## AgAuZn6 [R-3]
r²SCAN results
main component Vzz of the EFG tensor at Ag: 7.40 ×10²¹ V/m²
electric field gradient asymmetry η at the silver nucleus: 0.02
main component Vzz of the EFG tensor at Zn: 3.38 ×10²¹ V/m²
electric field gradient asymmetry η at the zinc nucleus: 0.99
absolute value of eQV_zz/h at the zinc nucleus: 9.98 MHz
highest-frequency Zn NQR line: 2.64 MHz

## MgZn4O5 [P3m1], Zn vacancy, site 1a at 0 0 0.4, in the growth that favours it most
r2SCAN with HSE06 band edges results
formation energy at the VBM for charge state -2: 6.38 eV

## C14H16CuN6S2 [No. 36], (110) face, top layer H, then H (out of H2S), C, 2 H, N, HS (out of H2S) and 2 C, from the bulk band edges
HSE06 results
surface EA: 2.70 eV

## Zn3La4O9 [No. 62]
r²SCAN results
formation energy: -2.86 eV per atom

## HfInF5 [No. 14]
r2SCAN shifted to the HSE06 gap results
589 nm index of refraction with vibration direction approximately normal to (100): 1.79
principal refractive index at 589 nm (axis inclined 4° to c): 1.87
n (E ∥ b, λ = 589 nm): 1.89

## GaLaGe2 [No. 164]
r²SCAN results
intraband plasma frequency: 3.70 eV
Fermi velocity vF (rms): 4.59 ×10⁵ m/s
bulk resistivity × electron mean free path: 19.8 ×10⁻¹⁶ Ω m²
minimum unscreened plasma frequency: 1.92 eV
largest principal value of ωp: 4.32 eV
best-axis ρλ: 15.0 ×10⁻¹⁶ Ω m²

## Eu3LaSi4 [No. 25]
r²SCAN results
local magnetic moment on La: 0.16 Bohr magnetons

## Zn2Ni6N, (111) film, thickness ≈ 12 Å, indices referred to the ordered cell
PBEsol+DMFT results
largest long-lived d-shell local moment in the paramagnetic state: 0.146 Bohr magnetons
maximum instantaneous local moment of a d shell: 1.034 Bohr magnetons
quasiparticle mass renormalization: 1.563

## CuLaO3 [No. 57]
r2SCAN+U results
computed smallest direct gap: 1.36 eV

## SnZrCrO6 [No. 102], at 300 kelvin
r2SCAN+U results
median MFP of heat-carrying phonons: 27 nm
thermal-conductivity-weighted median phonon group velocity: 3.6 km s⁻¹
median relaxation time of heat-carrying phonons: 6.2 ps

## CrVCaB6 [No. 44], (001)-plane biaxial strain: -0.8%
PBEsol results
V/N: 9.2 Å³/atom

## CaLi2Si4S4 [No. 164]
G0W0@r2SCAN, before the exciton results
computed G0W0 band gap without excitonic effects: 1.98 eV

## RuLaBa2O6 [No. 2], at 4 gigapascals
PBEsol results
remark: not the ground state; without LO-TO splitting
highest Γ-point phonon frequency: 754 1/cm

## ZnHg2Mg3S6 [No. 156]
r²SCAN results
remark: without LO-TO splitting
highest Γ-point phonon frequency: 401 1/cm

## CuRa2Cl6 [No. 14]
r2SCAN+U+rVV10 results
average QTAIM charge of Ra: 1.66 e
average QTAIM charge of Cu: 1.01 e
average QTAIM charge of Cl: -0.72 e

## amorphous molybdenum-tungsten-iron (60 at.% Mo, 26 at.% W and 14 at.% Fe)
r²SCAN results
remark: a learned potential made the glass
volumetric mass density: 12.110 g/cm^3
average coordination number: 12.853
average bond distance: 2.837 Å
ΔEf: 0.347 eV per atom

## SnPd5Sc2 [No. 55]
r²SCAN results
Pd–Sn nearest-neighbor distance: 2.71 Å
Sc–Pd nearest-neighbor distance: 2.73 Å
dNN(Pd–Pd): 2.82 Å

## SrLa2Se4 [I-42d], at 600 K
r2SCAN+rVV10 results
κ_lat (a axis): 0.99 W/m·K
lattice thermal conductivity along [010]: 0.99 W/m·K
c-axis phonon thermal conductivity kph: 1.0 W/m·K

## Cr2FeKO8 [No. 12]
r2SCAN+U results
K 3p orbital occupancy per atom: 6.0
occupied K 3p band center relative to the valence band maximum: -10.83 eV
Fe 3d orbital occupancy per atom: 5.6
occupied Fe 3d band center relative to the valence band maximum: -5.61 eV
Cr 3d orbital occupancy per atom: 3.9
occupied Cr 3d band center relative to the valence band maximum: -3.72 eV

## P63/mmc AuSn(0001) on Fm-3m Xe(111)
r2SCAN+rVV10 results
remark: this method failed a lab check: work of separation
work of separation (WoS): 0.26 J m-2

## VMgY2O6 [No. 148]
r2SCAN+U results
V/N: 11.1 Å³/atom

## Sr3LaCo2Ta2O12 [Pm]
r2SCAN+U results
electron effective mass along b: 41 m0
electron effective mass along the a axis: 50 m0

## Cu2CoMn3P6O24 [No. 1]
r2SCAN+U results
rigidity modulus: 50.2 GPa
Young's modulus: 134 GPa
Poisson ratio: 0.34
ρ_calc: 3.65 g/cm^3
modulus of hydrostatic compression: 135 GPa
AU: 0.94

## In2Ir2RhMgY3 [No. 38]
r²SCAN results
optical absorption per unit volume of a small spherical particle in water between 400 and 700 nm: 16 μm²/μm³
optical absorption per unit volume of a small spherical particle in water between 700 and 1350 nm: 5.4 μm²/μm³

## IrTiO4 [No. 109]
MS-PBEl results
V/N: 10.8 Å³/atom

## ordered AgIn0.75Ga0.25O2 [No. 164]
MVS results
electron band mass: 0.33 m0

## BiGaTi3Zr3Sb [No. 174]
LDA results
remark: doubtful: it includes the strain energy of another functional's geometry
enthalpy of mixing ΔH_mix from the P-62m end members Zr3Ti3GaSb2 and Zr3Ti3GaBi2: 1.516 meV per atom

## CuPtF6 [P-1]
r²SCAN results
stiffness coefficient c11: 57.4 GPa
stiffness coefficient c12: 26.3 GPa
stiffness coefficient c13: 40.8 GPa
stiffness coefficient c22: 59.7 GPa
stiffness coefficient c23: 42.2 GPa
stiffness coefficient c33: 98.0 GPa

## Mg4Bi2O9 [No. 165], (0001) face
r²SCAN results
surface energy γ: 1.27 J m-2

## ZrCu2F8 [No. 23]
r2SCAN+U results
Cu–F nearest-neighbor distance: 1.90 Å
Zr–F nearest-neighbor distance: 2.10 Å

## Ti3Pt2Ga [P4/mmm]
r²SCAN results
remark: metallic, and in good metals electrons carry most of the heat
Wiedemann–Franz electronic thermal conductivity at 300 K: 23 W/m·K
B/G ratio: 1.81
compressional wave velocity: 5.23 km s⁻¹
transverse sound velocity: 2.95 km s⁻¹
average sound velocity: 3.28 km s⁻¹
Debye temperature (ΘD): 391 K
lower limit of lattice thermal conductivity: 0.99 W/m·K

## Ba2MgBiAs [Cmc21]
r2SCAN shifted to the HSE06 gap+SOC results
refractive index na at 589 nm: 3.52
n (E ∥ b, λ = 589 nm): 3.78
refractive index at 589 nm for light polarized along c: 3.80